Simulation summary

B2 TiRu (Pm-3m) by r²SCAN => cohesive energy E<sub>coh</sub> 6.32 eV atom⁻¹